DFT results

Formula & Space group & Theory & Result \\
\hline
2H-silver indium oxide & - & r2SCAN meta-GGA & volume of the unit cell 118.2 Å³; number of atoms in the cell 8 \\
rhombohedral GdAg$_3$Br$_6$ & R$\bar{3}$, #148 & PBE+U & cell volume (hexagonal axes) 903.9 Å³; number of atoms in the cell 30 \\
tetragonal CaRhBeSi$_2$ & P4/nmm, #129 & DFT (PBE) & unit-cell volume 160.9 Å³; number of atoms in the cell 10 \\
cubic W$_3$P & Pm$\bar{3}$n, #223 & PET-MAD-S 1.6 (machine-learned potential) & unit cell volume (Z = 2) 117.2 Å³ \\
rock-salt YbS & Fm-3m & PET-OMat-S (machine-learned potential) & unit cell volume (8 atoms) 157.3 Å³; volume per atom 19.66 Å³ \\
trigonal Hg$_2$Cd$_6$S$_7$Se & P3m1, #156 & Stillinger-Weber (force field) & unit-cell volume 404.1 Å³; number of formula units Z 1 \\
monoclinic Co$_3$IrSi$_2$P$_2$ & P2$_1$, #4 & r2SCAN meta-GGA & cell volume V 193.3 Å³; number of atoms in the cell 16; volume per atom 12.08 Å³ \\
Y4GeBiSe2 & P2/m & r2SCAN meta-GGA & unit cell volume 211.5 Å³; number of atoms in the cell 8 \\
chalcopyrite CuBSe$_2$ & - & AM05 & unit-cell volume (Z = 4) 266.3 Å³ \\
orthorhombic boron nitride & Fmm2, #42 & DFT-LDA & conventional cell volume (Z = 4) 68.46 Å³ \\
Ga2Al3As4P & R3m & GFN1-xTB (tight binding) & unit-cell volume (hexagonal axes, 30 atoms) 672.7 Å³ \\
trigonal HfWSi$_2$C$_4$ & P3m1, #156 & DFT (PBEsol) & unit cell volume 97.47 Å³; number of formula units Z 1; volume per atom 12.18 Å³ \\
tetragonal barium tellurate & I4$_1$/a, #88 & SevenNet-0 (machine-learned potential) & unit cell volume (24 atoms) 430.7 Å³ \\
MoB & I41/amd & DFT (PBEsol) & cell volume 162.2 Å³; number of atoms in the cell 16 \\
Ba5Hg & C2/m & r2SCAN meta-GGA & unit cell volume 668.5 Å³; number of formula units Z 2 \\
Ga2NSb & R3m & SevenNet-0 (machine-learned potential) & unit cell volume (hexagonal axes) 452.6 Å³; number of formula units Z 6 \\
tetragonal Cs$_4$PtSn$_9$ & I4mm, #107 & DFT (PBEsol) & unit-cell volume (28 atoms) 1201 Å³ \\
rhombohedral SrThI$_6$ & R$\bar{3}$, #148 & SG4 & unit cell volume (hexagonal axes) 1106 Å³; number of formula units Z 3; volume per atom 46.09 Å³ \\
monoclinic Zr$_4$PSe$_5$ & C2/m, #12 & PET-OMat-S (machine-learned potential) & conventional cell volume (Z = 2) 466.4 Å³ \\
cubic LaAgZn$_2$ & Fm$\bar{3}$m, #225 & r²SCAN+SOC & unit cell volume (16 atoms) 330.5 Å³ \\
cubic YTiO$_3$ & Pm$\bar{3}$m, #221 & r2SCAN meta-GGA & conventional cell volume (5 atoms) 57.47 Å³ \\
tetragonal Ti$_2$Pt$_2$SiGe & P$\bar{4}$m2, #115 & r2SCAN meta-GGA & cell volume 103.2 Å³; number of atoms in the cell 6 \\
monoclinic TaWMoAs$_2$P & Cm, #8 & DFT-LDA & volume of the unit cell (24 atoms) 373.1 Å³ \\
In4GaPAs4 & R3m & r2SCAN meta-GGA & unit cell volume (hexagonal axes) 803.5 Å³; number of formula units Z 3 \\